Computed values

## ZnBe2SeS2 [Cmc2_1]
hybrid DFT (HSE06) results
magnetic moment per formula unit: 0.00 μB